First-principles data

Calculations on FO3STb (P21/m) with r²SCAN yield a crystal density of 4.39 g/cm³ and a ΔE vs. competing phases of 81 meV per atom.
With r²SCAN, we obtain for sodalite-type Al6O12Sr4Te a B of 87.5 GPa.
With LDA, we obtain for Zr4C3S (Cmmm) a DOS within ~0.4 eV of EF of 0.297 states/eV per atom.
Calculations on CaRuO4 (I41/a) with SevenNet-0 (machine-learned potential) yield a volume of 13.4 Å3/atom.
Calculations on AuLa2Pd3Sn2 (P3m1) with r²SCAN yield a DOS at EF of 0.56 per eV per atom.
With r²SCAN, we obtain for GaPd4Si3Y2 (P-4m2) a ρλ along the worst axis of 23.8 ×10⁻¹⁶ Ω m².
With r²SCAN, we obtain for AsGe2Pd6 (P-62m) an imaginary part of the interband dielectric function at 3 eV of 11 and an imaginary part of the interband dielectric function at 5 eV of 7.7.
With r²SCAN with the gap of HSE06, with independent particles, we obtain for Nb2O5 (Cmmm) a maximum principal long-wavelength index of refraction of 2.53 and an effective single-oscillator energy of 5.7 eV.
Calculations on cubic ThSe(100)/trigonal SnS2(0001) with r²SCAN+rVV10 yield a shortest nearest-neighbour distance across the interface of 2.55 Å and an interface dipole (ID) of -3.29 eV.
Calculations on AgHf2Zn3 (Fmmm) with r²SCAN yield an imaginary part of the interband dielectric function at 0.5 eV of 21, an imaginary part of the interband dielectric function at 0.75 eV of 13, an imaginary part of the interband dielectric function at 1 eV of 17, an imaginary part of the interband dielectric function at 1.25 eV of 21, an imaginary part of the interband dielectric function at 1.5 eV of 20 and an imaginary part of the interband dielectric function at 2 eV of 19.
With r²SCAN, we obtain for γ-O7Si2Y2(010) (terminated by O over O and Y, from the bulk band edges) a valence band maximum below the vacuum level of 7.23 eV.
Calculations on Ga2MnSe3Te (P1) with r²SCAN+rVV10 yield a specific heat at constant volume at 298 K of 0.296 J/g·K.
With r²SCAN, we obtain for CHfMg2N4Ti2 (R3m) an E_form of -1.43 eV atom⁻¹.
With r²SCAN, we obtain for Mg3NiPd2In3 (P-62m) a dNN(Ni–In) of 2.62 Å, a dNN(Pd–In) of 2.79 Å and a dNN(Mg–Pd) of 2.85 Å.
Calculations on cubic perovskite BaNbO3 (Pm-3m) with GGA-PBEsol yield a phonon-limited resistivity along the most conductive direction at 300 K of 8.59 micro-ohm cm, a resistivity anisotropy ρ_max/ρ_min of 1.00, a Ziman resistivity ρe-ph at T = 77 K of 0.48 micro-ohm cm, a phonon-limited TCR at 300 K of 0.501 % per K, an electron momentum relaxation time at 300 K (Drude model) of 25.0 fs and a plasma frequency (PBEsol) of 4.77 eV.
With r²SCAN, we obtain for GeRh2SiY (I4mm) a reflectivity (450 nm) of 40 %, a reflectivity (550 nm) of 53 %, a reflectivity (633 nm) of 54 % and a reflectivity (650 nm) of 55 %.